Computed values

We ran r2SCAN+rVV10 shifted to the HSE06 gap on orthorhombic AtLuTe (Pmmn) and found that its refractive index at 589 nm (along a) is 2.87, its refractive index at 589 nm (along b) is 2.99 and its refractive index at 589 nm (along c) is 2.66.

We ran r2SCAN+rVV10 shifted to the HSE06 gap on tetragonal As4Ba4Sn (P4_2/nmc) and found that its refractive index at 589 nm (across c) is 3.35 and its refractive index at 589 nm (along c) is 3.54.

We ran r2SCAN+U shifted to the HSE06 gap on monoclinic NiO6Sr2W (C2/m) and found that its refractive index at 589 nm (along b) is 2.18, its refractive index at 589 nm (nearly perpendicular to the bc plane) is 2.19 and its refractive index at 589 nm (at 3° from c) is 2.20.

When triclinic Bi13La3O48Ti12 (P1) is calculated with r2SCAN shifted to the HSE06 gap, the refractive index at 589 nm (nearly perpendicular to the ab plane) is 2.40, the refractive index at 589 nm (at 3° from a) is 2.41 and the refractive index at 589 nm (at 3° from b) is 2.45.

When triclinic Au2CuF8 (P-1) is calculated with r2SCAN+rVV10 shifted to the HSE06 gap, the refractive index at 589 nm (nearly perpendicular to the ac plane) is 1.59, the refractive index at 589 nm (at 32° from c) is 1.88 and the refractive index at 589 nm (at 51° from a) is 1.90.

When monoclinic K2PbTe6Th2 (C2/m) is calculated with r2SCAN+rVV10 shifted to the HSE06 gap, the refractive index at 589 nm (perpendicular to the ab plane) is 2.64, the refractive index at 589 nm (along b) is 3.10 and the refractive index at 589 nm (along a) is 3.10.

When K2TbTmTe4 (P2/m) is calculated with r2SCAN+rVV10 shifted to the HSE06 gap, the refractive index at 589 nm (perpendicular to the ab plane) is 2.58, the refractive index at 589 nm (along a) is 2.89 and the refractive index at 589 nm (along b) is 2.89.

We ran r2SCAN shifted to the HSE06 gap + SOC on monoclinic Cs3Mg2NaPb2 (Pm) and found that its refractive index at 589 nm (at 37° from c) is 3.01, its refractive index at 589 nm (along b) is 2.86 and its refractive index at 589 nm (at 25° from a) is 2.47.

When monoclinic B12H12Sc (C2/c) is calculated with r2SCAN shifted to the HSE06 gap, the refractive index at 589 nm (nearly perpendicular to the ab plane) is 1.86, the refractive index at 589 nm (along b) is 1.92 and the refractive index at 589 nm (at 8° from a) is 1.94.

When monoclinic ordered Mg0.25Zn0.75O (Cm) is calculated with r2SCAN shifted to the HSE06 gap, the refractive index at 589 nm (along c) is 1.90, the refractive index at 589 nm (along b) is 1.91 and the refractive index at 589 nm (perpendicular to the bc plane) is 1.91.

When orthorhombic F11RbTc2 (Ibam) is calculated with r2SCAN shifted to the HSE06 gap, the refractive index at 589 nm (along a) is 1.72, the refractive index at 589 nm (along b) is 1.61 and the refractive index at 589 nm (along c) is 1.62.

When tetragonal AlBiCl4Te (I-4) is calculated with r2SCAN shifted to the HSE06 gap + SOC, the refractive index at 589 nm (across c) is 2.45 and the refractive index at 589 nm (along c) is 2.50.

When rhombohedral Br6Pb2Sr (R-3m) is calculated with r2SCAN shifted to the HSE06 gap + SOC, the refractive index at 589 nm (across c) is 2.24 and the refractive index at 589 nm (along c) is 2.11.

We ran r2SCAN+rVV10 shifted to the HSE06 gap on monoclinic PaSe3Sn (P2_1/m) and found that its refractive index at 589 nm (at 40° from b) is 2.69, its refractive index at 589 nm (at 25° from c) is 2.81 and its refractive index at 589 nm (at 54° from a) is 2.92.

We ran r2SCAN shifted to the HSE06 gap on δ-B2H8Mg and found that its refractive index at 589 nm (across c) is 1.63 and its refractive index at 589 nm (along c) is 1.62.

When K2TlSbCl6 (R3) is calculated with r2SCAN shifted to the HSE06 gap + SOC, the refractive index at 589 nm (across c) is 2.02 and the refractive index at 589 nm (along c) is 1.99.

We ran r2SCAN+rVV10 shifted to the HSE06 gap on orthorhombic C5H6OS2 (Pna2_1) and found that its refractive index at 589 nm (along a) is 2.18, its refractive index at 589 nm (along b) is 1.78 and its refractive index at 589 nm (along c) is 2.00.

We ran r2SCAN+rVV10 shifted to the HSE06 gap on Tl3BiI4Br2 (C2) and found that its refractive index at 589 nm (at 25° from c) is 2.50, its refractive index at 589 nm (at 44° from a) is 2.54 and its refractive index at 589 nm (along b) is 2.61.

When rhombohedral MoO11P3Si (R-3c) is calculated with r2SCAN+U shifted to the HSE06 gap, the refractive index at 589 nm (across c) is 1.70 and the refractive index at 589 nm (along c) is 1.69.

When carlinite (STl2) is calculated with r2SCAN+rVV10 shifted to the HSE06 gap, the refractive index at 589 nm (across c) is 4.28 and the refractive index at 589 nm (along c) is 4.63.

We ran r2SCAN+rVV10 shifted to the HSE06 gap on CsAu2SbSe4 (I222) and found that its refractive index at 589 nm (along a) is 3.22, its refractive index at 589 nm (along b) is 3.19 and its refractive index at 589 nm (along c) is 2.90.

We ran r2SCAN+rVV10 shifted to the HSE06 gap on RbPaBr5 (C2/c) and found that its refractive index at 589 nm (at 19° from c) is 1.76, its refractive index at 589 nm (along b) is 1.82 and its refractive index at 589 nm (at 43° from a) is 1.82.

When SrGeOS (Pbcm) is calculated with r2SCAN shifted to the HSE06 gap, the refractive index at 589 nm (along a) is 2.32, the refractive index at 589 nm (along b) is 2.24 and the refractive index at 589 nm (along c) is 2.21.

We ran r2SCAN+rVV10 shifted to the HSE06 gap on orthorhombic AgCsCu2I4 (I222) and found that its refractive index at 589 nm (along a) is 2.14, its refractive index at 589 nm (along b) is 2.05 and its refractive index at 589 nm (along c) is 2.05.

We ran r2SCAN shifted to the HSE06 gap on orthorhombic CuNaS3Th (Cmcm) and found that its refractive index at 589 nm (along a) is 2.60, its refractive index at 589 nm (along b) is 2.36 and its refractive index at 589 nm (along c) is 2.61.

When Rb3Ho2YSe6 (C2/m) is calculated with r2SCAN+rVV10 shifted to the HSE06 gap, the refractive index at 589 nm (perpendicular to the ab plane) is 2.30, the refractive index at 589 nm (along b) is 2.44 and the refractive index at 589 nm (along a) is 2.44.

We ran r2SCAN+rVV10 shifted to the HSE06 gap on RbLi2RuCl8 (P-1) and found that its refractive index at 589 nm (at 28° from a) is 1.41, its refractive index at 589 nm (at 20° from c) is 1.59 and its refractive index at 589 nm (nearly perpendicular to the ac plane) is 2.08.

We ran r2SCAN+rVV10 shifted to the HSE06 gap on trigonal I2Pr2Sn (P-3m1) and found that its refractive index at 589 nm (across c) is 1.58 and its refractive index at 589 nm (along c) is 3.08.

We ran r2SCAN+U+rVV10 shifted to the HSE06 gap on CsCr2Cl6 (P-31m) and found that its refractive index at 589 nm (across c) is 1.78 and its refractive index at 589 nm (along c) is 1.83.

When rhombohedral Ba3BiKO6 (R-3c) is calculated with r2SCAN shifted to the HSE06 gap, the refractive index at 589 nm (across c) is 2.03 and the refractive index at 589 nm (along c) is 2.01.

We ran r2SCAN shifted to the HSE06 gap on monoclinic O5PTa (Cc) and found that its refractive index at 589 nm (at 29° from a) is 1.83, its refractive index at 589 nm (along b) is 1.84 and its refractive index at 589 nm (at 59° from c) is 2.04.

We ran r2SCAN shifted to the HSE06 gap on tetragonal BPSi2 (I-42d) and found that its refractive index at 589 nm (across c) is 3.41 and its refractive index at 589 nm (along c) is 3.32.